At the r2SCAN+rVV10 level, CrTa2S6 in C2/m shows a density of states at the Fermi level with spin-orbit coupling of 0.26 per eV per atom and a cohesive energy Ec including the spin-orbit interaction of 5.32 eV/atom.
At the r2SCAN level, Hf3TaMn8 in P1 shows a density of states at the Fermi level with spin-orbit coupling of 0.71 per eV per atom and a cohesive energy Ec including the spin-orbit interaction of 4.43 eV/atom.
According to r2SCAN, ZrPtIn in P-62m has a density of states at the Fermi level with spin-orbit coupling of 0.25 per eV per atom.
At the r2SCAN level, SrPtF5 in C2/c shows a density of states at the Fermi level with spin-orbit coupling of 0.13 per eV per atom.
At the r2SCAN level, Y2Ir6B in Fm-3m shows a density of states at the Fermi level with spin-orbit coupling of 0.44 per eV per atom and a cohesive energy Ec including the spin-orbit interaction of 6.53 eV/atom.